Calculated properties

tetragonal YCoIrGe2 in I-4m2 by r2SCAN => distance between the nearest cobalt and germanium atoms 2.40 Å, distance between the nearest iridium and germanium atoms 2.40 Å, distance between the nearest yttrium and germanium atoms 3.12 Å
rhombohedral BaMn(BO3)2 in R-3, for T = 600 K by r2SCAN+U => ω at 50% κph accumulation (100 nm grains) 87 cm⁻¹, ω at 90% κph accumulation (100 nm grains) 374 cm⁻¹
tetragonal TiCuAl2 in P4/mmm, keeping the ScCuAl2 lattice by LDA => lowest optical-branch frequency at the BZ center (negative for an imaginary mode) 118.0 cm⁻¹
monoclinic Pu2Ru2CP2 in C2/m by r2SCAN => distance between the nearest ruthenium and carbon atoms 1.89 Å, distance between the nearest ruthenium and phosphorus atoms 2.32 Å, distance between the nearest plutonium and carbon atoms 2.68 Å
kesterite AgCuZnSnSe4, Sr substituting for Ag (Sr_{Ag}) by r2SCAN+rVV10 with HSE06 band edges => trap level Et − Ev (+1/0) 0.78 eV, trap depth Ec − Et (+1/0) 0.01 eV
LiRhIn2 in Fm-3m by PBEsol => DOS within ~0.2 eV of EF 0.367 states/eV per atom, mean carrier speed at the Fermi energy 9.075 10⁵ m/s, intraband plasma frequency ωp (isotropic average) 7.033 eV, (ρλ)_avg over directions 9.339 10⁻¹⁶ Ω m²
glassy aluminum boron oxide (Al0.79B0.21O1.5) by r2SCAN+rVV10 (remark: a learned potential made the glass; this method failed its lab check; its conductivities tend to be low) => 600 K thermal conductivity by the Allen-Feldman (AF) method 1.63 W/mK
(010) orthorhombic Cd3S2Te surface in Fdd2, 19.2 Å thick by r2SCAN => surface ionization potential 5.93 eV
MgCd4Te5 in I-4m2 by r2SCAN+rVV10 => rigidity modulus 13 GPa, elastic modulus 36 GPa
orthorhombic SiSeS in Cmmm, N substituting for Se (N_{Se}) by HSE06 (remark: further charges may be stable) => trap level Et − Ev (0/-1) 0.67 eV, trap depth Ec − Et (0/-1) 2.37 eV
tetragonal Zr2Pd2GaBi in I-42d by r2SCAN => bulk modulus 122 GPa
monoclinic C10H14NO5P in P21 by r2SCAN+rVV10 => calculated bandgap energy 3.90 eV